First-principles data

Calculations on Mg2NiZn (space group Imm2) with r2SCAN meta-GGA yield an energy above the hull (EAH) of 76 meV/atom, an E_coh of 2.50 eV atom⁻¹, a D(E_F) of 0.37 per eV per atom, a bare Sommerfeld coefficient of 3.48 mJ/(mol K²) and a density of 4.61 g/cm3.

With r²SCAN+DMFT at 600 K with a fixed double counting, we obtain for C15 TaCo2 a magnetic-ion share of the DMFT DOS at the gap edge where that share is smaller (0 if gapless or if a wide band sets the gap) of 0.00 % and an electronic heat capacity coefficient by DMFT of 16.5 mJ/(mol K²).

With PBEsol+DMFT, we obtain for Nb2Au (space group Fmmm) an electronic specific heat coefficient of 5.859 mJ/(mol K²).

Calculations on Np4Ru7Ge6 (space group #229) with r2SCAN meta-GGA yield an energy above the hull (EAH) of 0.0 meV/atom, an E_coh of 5.58 eV atom⁻¹, a D(E_F) of 0.50 per eV per atom, a bare Sommerfeld coefficient of 20.2 mJ/(mol K²), a density of 12.06 g/cm3 and a heat of formation with spin-orbit effects included of -0.605 eV atom⁻¹.